crystal; space group; method; bulk modulus [GPa]
Mo2IrB2; Pnnm; DFT-r2SCAN; 326